{"compound": "La₄HfZr₂O₁₂", "space_group": "R3̄", "method": "PBEsol", "unit cell volume (hexagonal axes, Z = 3) [Å³]": 768.1, "volume per atom [Å³]": 13.48}
{"compound": "2H-GdI₂", "method": "r²SCAN+rVV10", "unit cell volume (Z = 2) [Å³]": 218.6, "volume per atom [Å³]": 36.44}
{"compound": "rutile MgF₂", "method": "PBE", "unit cell volume [Å³]": 68.28, "number of formula units Z": 2, "volume per atom [Å³]": 11.38}
{"compound": "Sn₄S₅", "space_group": "I4/m", "method": "PBEsol+D3(BJ)", "unit cell volume [Å³]": 412.4, "number of atoms in the cell": 18}
{"compound": "ScCoSi", "space_group": "Pnma", "method": "PBE", "unit cell volume [Å³]": 175.7, "number of formula units Z": 4, "volume per atom [Å³]": 14.64}
{"compound": "Hf₂Ge₂PI", "space_group": "P4mm", "method": "PBEsol", "unit cell volume (6 atoms) [Å³]": 116.7}
{"compound": "ScPtSn", "space_group": "P6̄2m", "method": "PBE", "unit cell volume [Å³]": 178.9, "number of formula units Z": 3}
{"compound": "UPd₂Ga₂", "space_group": "I4/mmm", "method": "PBEsol", "unit cell volume (10 atoms) [Å³]": 175.0}
{"compound": "TiGe₂N₄", "space_group": "P3̄m1", "method": "r²SCAN+rVV10", "unit cell volume [Å³]": 78.33, "number of formula units Z": 1}
{"compound": "In₄B", "space_group": "P2/m", "method": "r2SCAN", "unit cell volume (80 atoms) [Å³]": 1828, "volume per atom [Å³]": 22.85}
{"compound": "Re2S3Se", "space_group": "P3m1", "method": "PBE+D3(BJ)", "unit cell volume [Å³]": 103.7, "number of atoms in the cell": 6}
{"compound": "BiCuOTe", "space_group": "P4/nmm", "method": "PBEsol", "unit cell volume (8 atoms) [Å³]": 152.3}
{"compound": "Ca₂CrAs₂", "space_group": "Ibam", "method": "r2SCAN", "unit cell volume (20 atoms) [Å³]": 484.6}
{"compound": "DyPd2Pb", "space_group": "Fm-3m", "method": "PBEsol", "unit cell volume (16 atoms) [Å³]": 312.2}
{"compound": "Ba4Ag3Ge20", "space_group": "Pm-3n", "method": "LAK", "unit cell volume [Å³]": 1374, "number of formula units Z": 2, "volume per atom [Å³]": 25.44}
{"compound": "Nb₂Co₂GaP", "space_group": "I4̄2d", "method": "HSE06", "unit cell volume [Å³]": 345.3, "number of atoms in the cell": 24}
{"compound": "Mg₅S₄Te", "space_group": "I4̄", "method": "SevenNet-0 (machine-learned potential)", "unit cell volume [Å³]": 498.4, "number of formula units Z": 2}
{"compound": "CaLuPt", "space_group": "I4/mmm", "method": "r2SCAN", "unit cell volume (12 atoms) [Å³]": 309.6, "volume per atom [Å³]": 25.80}
{"compound": "BN", "space_group": "Fmm2", "method": "r²SCAN+D4", "unit cell volume (8 atoms) [Å³]": 72.00, "volume per atom [Å³]": 9.000}
{"compound": "NdMnB₄", "space_group": "Pbam", "method": "r2SCAN", "unit cell volume (Z = 4) [Å³]": 251.8}
{"compound": "In₂SiF₆", "space_group": "C2/m", "method": "r2SCAN", "unit cell volume (18 atoms) [Å³]": 287.6}
{"compound": "MnP-type PdGe", "space_group": "Pnma", "method": "r²SCANh", "unit cell volume [Å³]": 127.7, "number of formula units Z": 4, "volume per atom [Å³]": 15.96}
{"compound": "Ce₂O₂Se", "space_group": "P3̄m1", "method": "MACE-MPA-0 (machine-learned potential)", "unit cell volume (Z = 1) [Å³]": 96.58, "volume per atom [Å³]": 19.32}
{"compound": "CsBeAuS₂", "space_group": "Fmmm", "method": "HSEsol", "unit cell volume [Å³]": 1929, "number of atoms in the cell": 80}